According to r2SCAN+rVV10, inverse spinel SnMg2O4 (Imma) (partner: Ag(111)) has a Wad on Ag(111) (r²SCAN+rVV10) of 0.93 J m⁻² and an adhesion-to-cohesion ratio for contact with silver (111) at the r²SCAN-rVV10 level of 0.39.